Simulation summary

amorphous Fe-Co-B (31 at.% Co and 30 at.% B, balance Fe); DFT (r2SCAN) (remark: a learned potential made the glass; this method failed its lab check); phonon contribution to the thermal conductivity at 300 K 0.86 W/(m·K)